First-principles data

1. Fe3InSn2 (space group Cmmm): PBEsol+DMFT (remark: not the ground state) electronic specific-heat coefficient γ 215.52 mJ/(mol K²)
2. Ti4GeC2P (space group P-6m2), -1% uniaxial strain along [11-20]: PBEsol+DMFT electronic specific-heat coefficient γ 7.144 mJ/(mol K²)
3. Fe2Ru9Cu (space group P4/mmm), -1.5% biaxial strain in the (001) plane: PBEsol+DMFT electronic specific-heat coefficient γ 44.09 mJ/(mol K²)
4. RbRuO3 (space group R-3m): PBEsol+DMFT electronic specific-heat coefficient γ 7.565 mJ/(mol K²)
5. BaRu2Sb2 (space group I4/mmm): PBEsol+DMFT electronic specific-heat coefficient γ 4.525 mJ/(mol K²)
6. Lu2Ru3Pt (space group R-3m): PBEsol+DMFT electronic specific-heat coefficient γ 10.530 mJ/(mol K²)
7. FeSi2 (space group P4/mmm), +1% uniaxial strain along [001]: PBEsol+DMFT electronic specific-heat coefficient γ 2.595 mJ/(mol K²)
8. Co2NiIn2 (space group R3m), on the lattice of Co2NiAl2: PBEsol+DMFT electronic specific-heat coefficient γ 37.945 mJ/(mol K²)